Calculated properties

Within r²SCAN, CuRu3Al2 (P-3m1) (on the lattice of NbRu3Al2) is found to have a c-axis resistivity scaling figure of merit (ρ0λ) of 10.17 10⁻¹⁶ Ω m².
Within r²SCAN, Rh2MnSi (Pnma, no. 62) is found to have a calculated density of 8.63 g/cm3, a formation energy ΔEcp relative to the most competing phases of 74 meV per atom, a cohesive energy (E_coh) of 5.36 eV atom⁻¹ and a DOS at the Fermi level of 0.42 per eV per atom.
TlLaSe4 (P4/n, no. 85) was studied in r²SCAN, where its formation energy per atom equals -1.12 eV atom⁻¹.
aluminium arsenate (Cmmm, no. 65) was studied in Pollmann-Büttner model on r2SCAN, with the ions' screening, where its Eb (direct exciton, electronic + ionic screening) equals 0.0574 eV and its phonon-screened direct exciton radius equals 10.3 Å.
RhSn (P-62m, no. 189) was studied in r²SCAN, where its ρ(300 K) for 8 nm × 8 nm wire from r2SCAN equals 4.9 μΩ·cm.
Within r2SCAN+rVV10, CsLuO2 (R-3m, no. 166) is found to have a magnetization M of 0.00 μ_B/atom.
Within GGA-PBEsol, AlB2N3 (I-4m2, no. 119) (-0.8% equibiaxial strain in (001)) is found to have a V/N of 7.2 Å³/atom.
Within r²SCAN, Li2PbOs2O7 (I4/mmm, no. 139) is found to have a formation energy per atom of -1.41 eV atom⁻¹.